DFT results

Compound; Space group; System; Theory; Remark; Surface energy [J m-2]
Ba2V2O7; No. 2; (010) surface plane, terminated by O over O, O, O and BaO; DFT (r2SCAN); -; 0.41
Ti3Ga; Pmmn; (100) surface, 9.2 Å film; WC; doubtful: it includes the strain energy of another functional's geometry; 2.01
YMg4Pd; Pmma; (001) surface; DFT (r2SCAN); -; 1.09
Bi2S3; No. 167; (0001) surface plane, film 6.2 angstroms in thickness; PBEsol+D3(BJ); doubtful: it includes the strain energy of another functional's geometry; 0.61
corundum-type Mg4Ta2O9; No. 165; (0001) surface plane, terminated by Mg over 3 O; DFT (r2SCAN); -; 1.23
HfTi2Ga2; No. 127; (100) surface plane, film 3.6 angstroms in thickness; WC; doubtful: it includes the strain energy of another functional's geometry; 2.19
Li2CaGeO4; No. 121; (001) surface plane; DFT (r2SCAN); -; 0.94
V3AlC2; No. 194; (10-12) surface plane; DFT (r2SCAN); -; 2.46
NbRh; No. 10; (100) surface plane, terminated by a half layer of Rh over NbRh; DFT (r2SCAN); -; 2.39
Ga2AlAsTe3; No. 8; (010) surface plane; DFT (r2SCAN); -; 0.29
CoPtTe4; No. 10; (100) surface plane, terminated by 2 Te over CoPt; r2SCAN+rVV10; -; 0.33
Cs2SrPb2Se4; C2/m; (100) surface, 8.3 Å film; HSE03; doubtful: it includes the strain energy of another functional's geometry; 0.11